Crystal; Space group; Theory; Remark; Result
ErFeZn2; C2; DFT-r2SCAN; "4f moments left out; the magnetic order is undecided"; magnetic moment 0.57 μB/formula unit
K2Ca2CuO2(CO3)2; Ccce; DFT-r2SCAN; -; total magnetic moment per formula unit 0.00 Bohr magnetons
VHfCSi; R3m, No. 160; DFT (LDA); -; total magnetic moment per formula unit 0.08 μB
ScHS; P2_13, No. 198; DFT-r2SCAN; -; net magnetic moment 0.00 μB per formula unit
Ir2Nd; Fd-3m, No. 227; PBEsol+SOC; other calculations of this phase find no net moment; net moment 2.95 μB/formula unit
TiCr2S4; C2/m, No. 12; DFT-r2SCAN; -; net moment per formula unit 6.35 μB
Ni12GeSi6; R-3m; DFT-PBE; -; total magnetic moment 0.00 μB per formula unit
Na2WO6Te; P2_13, No. 198; DFT-HSE06; -; net magnetic moment 0.00 μB per formula unit